Computed values

DFT-PBEsol gives MgPtIn [#216] a softest optical mode frequency at q = 0 (negative if unstable) of 143.0 cm⁻¹, a linear CTE α$_{avg}$ (300 K) of 11.01 ppm/K, a mode-averaged Grüneisen parameter at T = 300 K of 1.603, a C$_P$(T = 300 K) of 73.38 J/(mol K) and an entropy at 298.15 K of 113.79 J/(mol K).
DFT-r2SCAN gives Sr$_3$La$_4$O$_9$ [#146] a vibrational contribution to the entropy at 50 K of 54 J/(mol K), a vibrational contribution to the entropy at 100 K of 158 J/(mol K), a vibrational contribution to the entropy at 200 K of 338 J/(mol K), a vibrational contribution to the entropy at 298 K of 470 J/(mol K), a vibrational contribution to the entropy at 600 K of 731 J/(mol K) and a vibrational contribution to the entropy at 1000 K of 931 J/(mol K).
r2SCAN+rVV10 predicts that V$_2$WSe$_6$ [#12] has an E$_{hull}$ of 88 meV atom⁻¹, a cohesive energy of 4.52 eV/atom, a density of states at the Fermi level of 0.26 per eV per atom, a band value of the electronic specific heat coefficient of 5.40 mJ/(mol K²), a density of 6.75 g/cm3 and a formation energy per atom including spin-orbit coupling of -0.683 eV/atom.
PBEsol+DMFT gives La$_3$Rh$_2$NiSn$_3$(10$\bar{1}$0) surface [#189] (12.9 Å slab) a γ of 13.761 mJ/(mol K²).